Calculated properties

Crystal; Symmetry; System; Functional; Result
Ca15NiIr4O24; P2; -; r2SCAN+U; "C11 202 GPa; C12 89.2 GPa; C13 75.2 GPa; C22 158 GPa; C23 91.4 GPa; C33 229 GPa"
Ga2InScN4; C2/m; (010) surface plane, 7.8 Å film; r2SCAN; work function Φ 4.55 eV